{"formula": "La4SiBiSe2", "sg": "P2/m", "xc": "r2SCAN+rVV10", "energy above hull [meV/atom]": 49, "cohesive energy [eV/atom]": 5.37, "states at Fermi level [per eV per atom]": 0.30, "unenhanced Sommerfeld coefficient [mJ/(mol K²)]": 5.68, "density [g/cm³]": 6.38, "formation energy with spin-orbit coupling [eV/atom]": -1.661}